Simulation summary

* Rh-Au-Zn compound RhAuZn$_2$ [I4/mmm]: r²SCAN cell volume 114.2 Å³, number of atoms in the cell 8
* Pb$_3$ZrTi$_2$O$_9$ (lead zirconium titanium oxide) [Pmm2]: SevenNet-0+D3(BJ) (machine-learned potential) cell volume V 205.0 Å³, number of formula units Z 1
* Ag3 As1 S4 [Pmn2$_1$]: HSE06 unit cell volume 368.8 Å³, number of atoms in the cell 16
* YRh6In5 [Cmmm]: r²SCAN volume of the unit cell (Z = 2) 406.6 Å³, volume per atom 16.94 Å³
* Co-Cd-In compound CoCdIn$_4$ [I4/mcm]: GGA-PBE unit cell volume (24 atoms) 527.8 Å³
* ScNi2B2C [I4/mmm]: r²SCAN cell volume V (Z = 2) 120.0 Å³
* Ti-Ta-Al compound TiTaAl$_2$ [P2/m]: PET-OMat-S (machine-learned potential) unit cell volume (Z = 1) 68.16 Å³
* AgAlSnS$_4$ (silver aluminum tin sulfide) [I$\bar{4}$]: LDA unit cell volume (14 atoms) 312.0 Å³
* Fe2 Ge1 O5 [P$\bar{1}$]: r²SCAN+U conventional cell volume (Z = 4) 354.2 Å³
* tetragonal HfO$_2$: MACE-MPA-0+D3(BJ) (machine-learned potential) unit-cell volume 66.14 Å³, number of formula units Z 2, volume per atom 11.02 Å³
* 3R-MoS$_2$: PET-OMat-S+D3(BJ) (machine-learned potential) unit cell volume (hexagonal axes) 157.1 Å³, number of atoms in the cell 9
* Bi7 Cu8 Ga1 P16 Se48 [C2]: HSE06+D3 volume of the unit cell (Z = 2) 3701 Å³
* AuNi2CdN [P4/mmm]: r²SCAN+rVV10 unit cell volume (Z = 1) 65.49 Å³
* C2 Hf3 O1 [C2/m]: r²SCAN cell volume V (Z = 4) 295.4 Å³
* Zr$_2$Ge (zirconium germanide) [P$\bar{6}$2m]: r²SCAN unit-cell volume (9 atoms) 183.2 Å³
* Au2 Ge1 Te4 Zn1 [I$\bar{4}$]: LDA unit cell volume 457.4 Å³, number of formula units Z 2
* P1 Sc4 Se3 [I4/mmm]: HSE12s+SOC unit cell volume (16 atoms) 316.1 Å³
* LaPd2Pt3 [P6/mmm]: r²SCAN cell volume 111.0 Å³, number of formula units Z 1
* F6 Ge1 K1 Na1 [P312]: r²SCAN volume of the conventional unit cell (Z = 1) 143.1 Å³, volume per atom 15.90 Å³
* CaNi4O8 [R-3m]: HSE06 volume of the conventional unit cell (hexagonal axes, Z = 3) 462.3 Å³
* ScAlO$_3$ (scandium aluminum oxide) [P2$_1$/m]: GAM unit cell volume 122.2 Å³, number of atoms in the cell 10
* brizziite (NaSbO$_3$): MACE-MPA-0 (machine-learned potential) unit cell volume (hexagonal axes, Z = 6) 400.8 Å³
* Mn-Co-Pd-Ni compound MnCoPd$_3$Ni$_3$ [P$\bar{4}$m2]: PET-OMat-S (machine-learned potential) unit cell volume (Z = 1) 103.6 Å³, volume per atom 12.94 Å³
* Ti$_2$O$_3$ (titanium oxide) [Immm]: HSE06 cell volume (10 atoms) 110.9 Å³, volume per atom 11.09 Å³